Computed values

When PtS (P42/mmc) is measured, the optical gap is 0.8 eV (298 K). At the GGA-PBE level, tetragonal PtS shows a theoretical smallest direct gap of 0.318 eV.